Calculated properties

1. Ga<sub>2</sub>AsTe (P6<sub>3</sub>/mmc, hexagonal): HSE12 calculated band-gap energy 0.00 eV
2. FePtNi2 (P4/mmm): PET-OMat-S (machine-learned potential) volume per atom 12.4 Å³ per atom
3. Mn<sub>6</sub>O<sub>7</sub>F<sub>5</sub> (P1, triclinic): r2SCAN+U VB1–VB2 splitting in the spin channel of the VBM 0.30 eV
4. Pd<sub>2</sub>CaBa (Amm2, orthorhombic): r²SCAN volume per atom 27.0 Å³ per atom
5. CaRh6P4 (P-6m2): r²SCAN bulk elastic modulus 213 GPa
6. GaInNi<sub>2</sub>Co<sub>2</sub>Mn<sub>2</sub> (P-4m2, tetragonal): r²SCAN imaginary part of the interband dielectric function at 3 eV 14, imaginary part of the interband dielectric function at 5 eV 6.8
7. TaMgSb (P4/nmm, tetragonal): HSE calculated band-gap energy 0.00 eV
8. C<sub>6</sub>H<sub>22</sub>CuN<sub>4</sub>O<sub>8</sub> (P-1, triclinic): HSE calculated lowest direct bandgap 4.87 eV
9. ThLa<sub>2</sub>LiS<sub>5</sub> (Cmc2<sub>1</sub>, orthorhombic): r²SCAN ħω_p 1.77 eV, rms band velocity at the Fermi level 3.72 ×10⁵ m/s, interconnect figure of merit ρλ 65.2 ×10⁻¹⁶ Ω m², minimum plasma frequency 0.28 eV, maximum Drude plasma frequency 2.71 eV, resistivity × MFP along the best axis 30.5 ×10⁻¹⁶ Ω m²
10. Tl2PdClBr3 (Amm2): PET-OMat-S (machine-learned potential) (remark: without LO-TO splitting) maximum zone-center phonon frequency (no LO-TO splitting) 287 cm-1
11. thulium monosilicate (Tm<sub>2</sub>SiO<sub>5</sub>) (P2<sub>1</sub>/c, monoclinic): r²SCAN rms vibrational amplitude of O in the a direction at 298 K 0.083 Å, r.m.s. amplitude of vibration of oxygen parallel to the b axis at 298 K 0.075 Å, u<sub>rms</sub> of O along c at 298 K 0.082 Å
12. Sn<sub>2</sub>CsCl<sub>5</sub> (I4/mcm, tetragonal): r2SCAN+rVV10 heat of formation -1.55 eV atom⁻¹